Computed values

Formula, Space group, System, Functional, Remark, Result
interface between α-FeSi2 and N-terminated diamond(111), -, -, r2SCAN with HSE06 band edges, this method failed its lab check, hole injection barrier 3.70 eV
MgNiP2O7, C2, -, r2SCAN+U, -, energy above the convex hull 7 meV atom⁻¹; density 3.66 g/cm³
La8NiAu2, C2/m, -, DFT-r2SCAN, -, density of states at the Fermi level with spin-orbit coupling 0.88 per eV per atom
Y2MoO3(SeO3)3, P-1, "C at the O position, atomic position 2i: 0.08, 0.6, 0.38", r2SCAN with HSE06 band edges, further charges may be stable, "E_ZPL (electron capture, initial charge +4) 2.31 eV; reorganization energy for electron capture by the q = +4 defect 0.53 eV; mean phonon energy Eph for capture of an electron by the +4 charge state 63 meV; classical barrier for electron capture by multiphonon emission at a center of charge +4 1.49 eV; emission peak energy for radiative electron capture in charge state +4 1.78 eV; spectral width of the emission at T = 300 K (e⁻ capture, initial q = +4) 0.47 eV"
α-MoSi2, I4/mmm, electrons, r2SCAN with spin–orbit coupling, "The undoped crystal's own electrons and holes change the coefficient by 10 μV/K or more up to 10²¹ per cm³ at 300 K, up to 10²¹ at 600 K and up to 10²¹ at 900 K, and the second set's often at heavier doping and lower temperature too. Those values hang on the overlap, and on giving electrons and holes the same relaxation time. HSE06 gives these bands no gap", thermoelectric power at 600 K and a carrier density of 1e+18 cm⁻³ 0 uV/K; thermoelectric power at 600 K and a carrier density of 1e+19 cm⁻³ 0 uV/K; thermoelectric power at 600 K and a carrier density of 1e+20 cm⁻³ 0 uV/K; thermoelectric power at 600 K and a carrier density of 1e+21 cm⁻³ -2 uV/K
Mg2In9Ga, P4/mmm, "Cd at the Mg position, 1 out of 4", DFT-r2SCAN, -, N(E) within ~0.4 eV of EF 0.393 states/eV per atom
Ga4AsP3, P-43m, -, DFT-r2SCAN, -, Frohlich mass (hole) 0.43 m_e; electron effective mass in the Fröhlich model 0.33 m_e
Zr2Ti3Al, P-62c, -, DFT-r2SCAN, -, net spin moment 0.00 μ_B/atom